Formula & Space group & Method & Remark & Result \\
\hline
BaTiMnAs$_{2}$O & Pmmm, No. 47 & DFT (r2SCAN) & - & volume of the unit cell 118.5 Å³; number of formula units Z 1 \\
Ru$_{2}$NiPdP$_{2}$ & P$\bar{4}$m2, No. 115 & DFT (r2SCAN) & - & volume of the unit cell 81.33 Å³; number of formula units Z 1; volume per atom 13.55 Å³ \\
marcasite-type iron diselenide & - & DFT-PBEsol & - & volume of the unit cell 95.49 Å³; number of formula units Z 2 \\
La$_{3}$Zn$_{2}$Al & P4/mmm, No. 123 & DFT (r2SCAN) & - & volume of the unit cell 161.1 Å³; number of atoms in the cell 6 \\
ZrCoRhGa & F-43m & DFT (r2SCAN) & - & volume of the unit cell 238.1 Å³; number of atoms in the cell 16 \\
CuAl$_{5}$Se$_{8}$ & C2, No. 5 & DFT (r2SCAN) & - & volume of the unit cell 668.9 Å³; number of atoms in the cell 28 \\
Ti4NiPd & Cmmm & EAM (force field) & - & volume of the unit cell (Z = 2) 196.8 Å³ \\
Sc$_{5}$Si$_{3}$ & P6$_{3}$/mcm, No. 193 & revTPSS & - & volume of the unit cell (Z = 2) 308.8 Å³ \\
Zr2N2Te & P63/mmc & r2SCAN-L & - & volume of the unit cell (Z = 2) 167.6 Å³ \\
HgBeCl$_{3}$ & C2/m, No. 12 & r2SCAN+rVV10 & - & volume of the unit cell 478.6 Å³; number of formula units Z 4 \\
TaIrTiAl & F-43m & HISS & not the ground state & volume of the unit cell 247.2 Å³; number of formula units Z 4 \\
Sr$_{2}$CaTeO$_{6}$ & C2/m, No. 12 & SevenNet-0+D3(BJ) (machine-learned potential) & - & volume of the unit cell (Z = 2) 281.6 Å³; volume per atom 14.08 Å³ \\
Ca$_{2}$WTeO$_{8}$ & I$\bar{4}$, No. 82 & LAK & - & volume of the unit cell 321.0 Å³; number of formula units Z 2; volume per atom 13.37 Å³ \\
Mg$_{5}$ZnS$_{6}$ & Cmmm, No. 65 & MACE-MPA-0 (machine-learned potential) & - & volume of the unit cell 421.5 Å³; number of atoms in the cell 24 \\
LaAuTeS & Pbcm & r2SCAN+rVV10 & - & volume of the unit cell 401.9 Å³; number of atoms in the cell 16; volume per atom 25.12 Å³ \\
Cd$_{3}$Mg$_{4}$ZnS$_{5}$Se$_{3}$ & Cm, No. 8 & PET-MAD-S 1.6 (machine-learned potential) & - & volume of the unit cell (32 atoms) 784.5 Å³; volume per atom 24.52 Å³ \\
spinel tricobalt tetraselenide & - & DFT (r2SCAN) & - & volume of the unit cell 995.1 Å³; number of atoms in the cell 56; volume per atom 17.77 Å³ \\
Al$_{7}$InN$_{4}$P$_{4}$ & Cm, No. 8 & DFT-PBE & - & volume of the unit cell (32 atoms) 499.9 Å³; volume per atom 15.62 Å³ \\
yttrium hypocarbide electride & - & r2SCAN+SOC & - & volume of the unit cell (hexagonal axes) 208.5 Å³; number of atoms in the cell 9 \\
GeGa$_{2}$Te$_{4}$ & R$\bar{3}$m, No. 166 & rev-vdW-DF2 & - & volume of the unit cell (hexagonal axes, 21 atoms) 568.1 Å³ \\
TiWMnFe & F$\bar{4}$3m, No. 216 & DFT (r2SCAN) & - & volume of the unit cell (16 atoms) 210.2 Å³ \\
Ba3CaRu2O9 & P63/mmc & DFT (r2SCAN) & - & volume of the unit cell (30 atoms) 440.7 Å³ \\
Y$_{2}$Ni$_{4}$AlGe$_{3}$ & P$\bar{4}$m2, No. 115 & DFT (r2SCAN) & - & volume of the unit cell 157.4 Å³; number of formula units Z 1 \\
Ca$_{3}$Cu$_{7}$MgZn & R3m, No. 160 & DFT-PBEsol & - & volume of the unit cell (hexagonal axes) 592.6 Å³; number of formula units Z 3 \\